DFT results

intermetallic La₃MgBi₅ (10-10) [No. 193] | r²SCAN+rVV10 | vacuum work function 3.9 eV
titanium tungsten niobium oxide (TiW₂NbO₈) [No. 65], (010) facet, 10.3 Å thick film | DFT (r2SCAN) | vacuum work function 5.0 eV
ZnInGa [C2/m], (001) surface, 17.9 Å film | DFT (r2SCAN) | vacuum work function 4.2 eV
intermetallic YCo₂In (101) [No. 51], terminated by Y over Co | DFT (r2SCAN) | vacuum work function 3.1 eV